Computed values

Calculations on CaIr2Al2 [P4/mbm] with DFT (r2SCAN) yield a spectral extent of optical hyperbolicity of 0.00 eV and a mean imaginary part of the interband dielectric function from 800 to 2500 nm of 21.
Calculations on DyPt2Si2 [P4/nmm] with DFT (r2SCAN) yield a spectral extent of optical hyperbolicity of 0.00 eV and a mean imaginary part of the interband dielectric function from 800 to 2500 nm of 22.